Simulation summary

Task: estimate the r2SCAN meta-GGA result for Zn$_{2}$IrCa (#62).
Answer: cell volume V 606.1 Å³ and number of formula units Z 8

Task: estimate the GGA-PBEsol result for Ti5SiAs2 (I4/mcm).
Answer: cell volume V (32 atoms) 479.0 Å³

Q: What does r2SCAN meta-GGA give for trilithium hexafluoroaluminate (Li$_{3}$AlF$_{6}$) (#33)?
A: The cell volume V is 374.8 Å³, the number of formula units Z is 4 and the volume per atom is 9.370 Å³.

Task: estimate the EAM (force field) result for CuPt4 (Fmmm).
Answer: cell volume V 283.4 Å³, number of atoms in the cell 20 and volume per atom 14.17 Å³

Task: estimate the r2SCAN meta-GGA result for Al$_{6}$Co$_{17}$Fe$_{9}$ (#225).
Answer: cell volume V (128 atoms) 1462 Å³

Q: What does HSE06 hybrid DFT give for ordered Mg$_{0.5}$Hg$_{0.5}$Se (#1)?
A: The cell volume V (8 atoms) is 222.6 Å³ and the volume per atom is 27.83 Å³.

Q: What does GGA-PBEsol give for rutile-type zirconium oxide (#136)?
A: The cell volume V is 76.46 Å³, the number of formula units Z is 2 and the volume per atom is 12.74 Å³.

Task: estimate the HSE06 hybrid DFT result for AuSi (#194).
Answer: cell volume V (4 atoms) 71.49 Å³